Computed values

With CHGNet 0.3.0 (machine-learned potential), we obtain for NaLuTi2O6 [Amm2, #38] a cell volume of 240.7 Å³ and a number of formula units Z of 2.

Calculations on Ni4Ga3Ge [R3, #146] with r²SCAN yield a cell volume (hexagonal axes) of 294.7 Å³, a number of atoms in the cell of 24 and a volume per atom of 12.28 Å³.